Computed values

r2SCAN run on Fe7Mn6 in C2/m finished: unit cell volume (26 atoms) = 324.5 Å³
PET-OMAD-S (machine-learned potential) run on Nb2C in P-3m1 finished: unit cell volume (3 atoms) = 41.50 Å³
MACE-MPA-0 (machine-learned potential) run on Au2CCa4NRh2 in I4/mmm finished: cell volume = 395.5 Å³, number of formula units Z = 2, volume per atom = 19.77 Å³
PET-OMat-S (machine-learned potential) run on Si2Ta2Ti in P4/mbm finished: unit cell volume = 155.9 Å³, number of formula units Z = 2